DFT results

compound	space group	theory	remark	result
Ag7PbP3S12	P2_1/c	PBE	it relaxed far from the starting structure	unit cell volume 2112 Å³; number of atoms in the cell 92
Sn3GeO4	P21	rev-vdW-DF2	-	unit cell volume (16 atoms) 291.8 Å³
Cd2SeTe	R3m	r2SCAN	-	unit cell volume (hexagonal axes, 24 atoms) 767.7 Å³
NbWS4	Amm2	r2SCAN+D3(BJ)	-	unit cell volume (12 atoms) 225.1 Å³
LiAlZr2O6	P4/mmm	rigid-ion Morse (force field)	-	unit cell volume 135.2 Å³; number of formula units Z 1
SrSb	P6_3/mmc	r2SCAN	-	unit cell volume (4 atoms) 149.4 Å³; volume per atom 37.36 Å³
Ta4RuCo7	P2/m	PBEsol	-	unit cell volume 150.8 Å³; number of formula units Z 1; volume per atom 12.57 Å³
Mg3SnSSe3	Cm	PBEsol	-	unit cell volume (16 atoms) 339.6 Å³
LaNi2H6	P6/mmm	r2SCAN	-	unit cell volume (Z = 1) 75.24 Å³; volume per atom 8.360 Å³
K2SiO2(OH)2·5H2O	P2_1	r2SCAN+rVV10	-	unit cell volume 453.6 Å³; number of atoms in the cell 48; volume per atom 9.450 Å³
Na2ZnNiF6	P2_1/c	r2SCAN+U	-	unit cell volume 228.4 Å³; number of atoms in the cell 20
rock-salt HfN	Fm-3m	PBEsol	doubtful	unit cell volume 90.53 Å³; number of atoms in the cell 8
Sr3La2UN6	C2/m	r2SCAN	-	unit cell volume 425.0 Å³; number of atoms in the cell 24; volume per atom 17.71 Å³
ReRu2Si	Fm-3m	PBEsol	-	unit cell volume 216.5 Å³; number of formula units Z 4
ScGa4AlN6	P3m1	OFR2	-	unit cell volume 140.6 Å³; number of atoms in the cell 12
La6WO12	R-3	HSE06	-	unit cell volume (hexagonal axes, 57 atoms) 907.4 Å³
ZnAu2O4	Fddd	r2SCAN	-	unit cell volume 766.1 Å³; number of formula units Z 8
Cs3AlSb2	P21/c	r2SCAN+rVV10	-	unit cell volume (24 atoms) 1075 Å³; volume per atom 44.79 Å³
Rb2NdScSe4	R-3m	r2SCAN+rVV10	-	unit cell volume (hexagonal axes, Z = 3) 719.0 Å³
Pt3Mn4	R3	PBEsol	not the ground state	unit cell volume (hexagonal axes) 297.6 Å³; number of atoms in the cell 21; volume per atom 14.17 Å³
GaAlSSe2	Cc	PET-OMat-S (machine-learned potential)	-	unit cell volume 502.4 Å³; number of atoms in the cell 20
BaS2	C2/c	r2SCAN+rVV10	-	unit cell volume (Z = 4) 350.4 Å³
Hf3ZnO	Cmcm	vdW-DF3-opt2	-	unit cell volume 318.8 Å³; number of formula units Z 4; volume per atom 15.94 Å³
AgSbO2	R-3m	PBEsol	-	unit cell volume (hexagonal axes, Z = 3) 182.7 Å³
ZnHg5Te6	P31m	r2SCAN	-	unit cell volume 411.8 Å³; number of atoms in the cell 12
LiCuTi4S8	F-43m	PBE	-	unit cell volume (56 atoms) 1024 Å³; volume per atom 18.28 Å³
K5AuAs2	R-3m	HSE06	-	unit cell volume (hexagonal axes) 778.9 Å³; number of formula units Z 3
C8H19AlCl2N2	P2_1	SevenNet-l3i5+D3(BJ) (machine-learned potential)	-	unit cell volume (Z = 2) 594.3 Å³
IrGa	C2/m	r2SCAN	-	unit cell volume (8 atoms) 113.4 Å³
ZrCu2Si2	Fmmm	LDA	-	unit cell volume (Z = 4) 275.4 Å³
Fe3Pt5Ni2	P2/m	r2SCAN	-	unit cell volume (Z = 1) 136.0 Å³
Pb2Ge2SeTe3	R-3m	PBEsol	-	unit cell volume (hexagonal axes, 24 atoms) 675.5 Å³